ATO-type AlPO4 with Ge and a proton; r2SCAN-D4 geometry with tabulated atomic radii; restricting pore diameter 4.4 Å